| compound | space group | method | remark | result |
|---|---|---|---|---|
| MgZr | P4/nmm, tetragonal | r2SCAN meta-GGA | - | cell volume (Z = 2) 91.61 Å³ |
| Hf3Se4 | P6_3/m, hexagonal | r2SCAN meta-GGA | - | cell volume (14 atoms) 340.6 Å³ |
| CsCaTiCl6 | C2, monoclinic | r2SCAN+U+rVV10 | - | cell volume 597.4 Å³; number of atoms in the cell 18 |
| LiLaCd2O4 | Cmcm, orthorhombic | r2SCAN meta-GGA | - | cell volume 414.4 Å³; number of formula units Z 4 |
| LiMg3Ga3Te8 | P-4, tetragonal | r2SCAN meta-GGA | - | cell volume (15 atoms) 482.8 Å³; volume per atom 32.19 Å³ |
| Ag3TlGa2S6 | I-4, tetragonal | PET-OMAD-S (machine-learned potential) | - | cell volume (48 atoms) 1068 Å³; volume per atom 22.24 Å³ |
| LaCuAsO | P4/nmm | HSE06 hybrid DFT | - | cell volume 144.2 Å³; number of atoms in the cell 8 |
| α-PdSn2 | - | OFR2 | - | cell volume (Z = 16) 1030 Å³; volume per atom 21.46 Å³ |
| La2ZnAl3 | R-3m, rhombohedral | DFT (PBEsol) | - | cell volume (hexagonal axes, Z = 3) 383.0 Å³ |
| HfZr | P-6m2, hexagonal | DFT (PBEsol) | - | cell volume 44.12 Å³; number of formula units Z 1 |
| NiMn2NbO6 | P1 | HSE06 hybrid DFT | - | cell volume 108.7 Å³; number of formula units Z 1 |
| Zr2Pd2InBi | I-42d, tetragonal | DFT-LDA | - | cell volume (Z = 4) 508.2 Å³; volume per atom 21.17 Å³ |
| Ba3Ag2PuO9 | P-3m1, trigonal | r2SCAN meta-GGA | - | cell volume 227.2 Å³; number of atoms in the cell 15 |
| L12 Ni3Fe | Pm-3m, cubic | DFT (PBEsol) | - | cell volume (4 atoms) 42.38 Å³ |
| Cs4MnSeCl4 | P-4m2 | r2SCAN+rVV10 | - | cell volume 649.0 Å³; number of atoms in the cell 20; volume per atom 32.45 Å³ |
| Ba3Sn3Bi4 | Pm, monoclinic | r2SCAN meta-GGA | - | cell volume (10 atoms) 399.1 Å³; volume per atom 39.91 Å³ |
| Zn2SnO4 | Pbam, orthorhombic | r2SCAN meta-GGA | - | cell volume (14 atoms) 162.5 Å³ |
| MgHgTe2 | R3m, rhombohedral | r2SCAN meta-GGA | - | cell volume (hexagonal axes) 415.4 Å³; number of atoms in the cell 12 |
| cubic PbZrO3 | Pm-3m, cubic | DFT-LDA | - | cell volume (5 atoms) 69.39 Å³; volume per atom 13.88 Å³ |
| Sb3Al2N3P2 | Cm | r2SCAN meta-GGA | - | cell volume 396.8 Å³; number of atoms in the cell 20; volume per atom 19.84 Å³ |
| GaAlAs2 | P3m1 | GFN1-xTB (tight binding) | - | cell volume 91.23 Å³; number of atoms in the cell 4; volume per atom 22.81 Å³ |
| KScPo2 | P6_3/mmc, hexagonal | DFT (PBEsol) | - | cell volume (Z = 2) 271.4 Å³ |
| Pb4GeS2Se3 | R-3m, rhombohedral | r2SCAN meta-GGA | - | cell volume (hexagonal axes, Z = 3) 805.3 Å³; volume per atom 26.84 Å³ |
| Ga3Al2As3P2 | Cm, monoclinic | HSE06 hybrid DFT | - | cell volume 438.1 Å³; number of atoms in the cell 20 |
| Y5ScAl4 | P4/mmm, tetragonal | r2SCAN meta-GGA | - | cell volume 245.8 Å³; number of formula units Z 1 |
| double perovskite Cs2NaSmCl6 | - | r2SCAN+rVV10 | - | cell volume (40 atoms) 1239 Å³; volume per atom 30.98 Å³ |
| NiCuAl2 | I-4m2 | DFT (PBEsol) | - | cell volume 98.91 Å³; number of formula units Z 2; volume per atom 12.36 Å³ |
| TlYCrCl6 | C2, monoclinic | r2SCAN+U+rVV10 | - | cell volume 529.0 Å³; number of atoms in the cell 18 |
| RbClF | I4/mmm, tetragonal | TM | - | cell volume (12 atoms) 287.5 Å³ |
| Sc2NbVSi2 | P-4m2, tetragonal | HSE03 | doubtful | cell volume (6 atoms) 105.9 Å³; volume per atom 17.65 Å³ |
| Ti3Ni3Ge2Si | P-62m, hexagonal | DFT (PBEsol) | - | cell volume 119.0 Å³; number of formula units Z 1 |
| MoWRu2Ni4Si10 | C2, monoclinic | r2SCAN meta-GGA | - | cell volume 510.0 Å³; number of formula units Z 2 |